First-principles data

Calculations on TiRuAl<sub>2</sub> (Fm-3m, cubic) with r2SCAN+D3(BJ)-ATM yield a magnetization M of 0.14 μB/atom. Calculations on W<sub>2</sub>O<sub>3</sub>(PO<sub>4</sub>)<sub>2</sub> (P2<sub>1</sub>/c, monoclinic) with r2SCAN+U yield a magnetization M of 0.00 μB/atom. Calculations on W<sub>2</sub>O<sub>2</sub>Te<sub>3</sub>Se<sub>4</sub>Cl<sub>8</sub> (Cc, monoclinic) with r2SCAN+U+rVV10 yield a magnetization M of 0.11 μB/atom. Calculations on Ba2ZrS4 (I4/mmm) with DFT (r2SCAN) yield a magnetization M of 0.00 μB/atom.